{"compound": "BaY2MgO5", "space_group": "Immm", "method": "hybrid DFT (HSE06)", "volume of the unit cell [Å³]": 246.1, "number of formula units Z": 2}
{"compound": "Sc6PtCu5", "space_group": "Cmmm", "method": "DFT (PBEsol)", "volume of the unit cell [Å³]": 399.8, "number of formula units Z": 2}
{"compound": "YPbPS", "space_group": "P4/mmm", "method": "vdW-DF-cx", "volume of the unit cell [Å³]": 96.49, "number of atoms in the cell": 4, "volume per atom [Å³]": 24.12}
{"compound": "InSb4Te7", "space_group": "P-3m1", "method": "r2SCAN+rVV10", "volume of the unit cell (Z = 1) [Å³]": 386.2, "volume per atom [Å³]": 32.18}
{"compound": "KNaS2O7", "space_group": "P-1", "method": "DFT (r2SCAN)", "volume of the unit cell (22 atoms) [Å³]": 305.1}
{"compound": "BaCu2O2", "space_group": "I41/amd", "method": "hybrid DFT (HSE06)", "volume of the unit cell (20 atoms) [Å³]": 332.6, "volume per atom [Å³]": 16.63}
{"compound": "CaPdSn", "space_group": "Pnma", "method": "DFT (r2SCAN)", "volume of the unit cell [Å³]": 271.9, "number of formula units Z": 4}
{"compound": "ilmenite-type zinc metagermanate", "method": "r2SCAN-L", "volume of the unit cell (hexagonal axes, Z = 6) [Å³]": 301.5, "volume per atom [Å³]": 10.05}
{"compound": "Cd2Zn3S3Te2", "space_group": "R3m", "method": "Stillinger-Weber (force field)", "volume of the unit cell (hexagonal axes) [Å³]": 749.9, "number of formula units Z": 3}
{"compound": "HoFe3B2", "space_group": "P6/mmm", "method": "DFT (PBEsol)", "volume of the unit cell [Å³]": 63.97, "number of atoms in the cell": 6, "volume per atom [Å³]": 10.66}
{"compound": "B2Al2NAs2P", "space_group": "P1", "method": "MS1", "volume of the unit cell [Å³]": 114.1, "number of atoms in the cell": 8, "volume per atom [Å³]": 14.26}
{"compound": "Li2BeH4", "space_group": "P21/c", "method": "DFT (r2SCAN)", "volume of the unit cell (Z = 4) [Å³]": 258.7}
{"compound": "tin(II) selenide", "space_group": "Cmcm", "method": "r2SCAN+rVV10", "volume of the unit cell [Å³]": 267.4, "number of formula units Z": 4}
{"compound": "Zn6S5Te", "space_group": "R3", "method": "DFT (r2SCAN)", "volume of the unit cell (hexagonal axes, 36 atoms) [Å³]": 752.6}
{"compound": "NaBaCdBi", "space_group": "P4/nmm", "method": "PET-OMat-S (machine-learned potential)", "volume of the unit cell (Z = 2) [Å³]": 279.5}
{"compound": "Co3Ag2Ni", "space_group": "C2/m", "method": "BEEF-vdW", "volume of the unit cell [Å³]": 163.0, "number of atoms in the cell": 12, "volume per atom [Å³]": 13.58}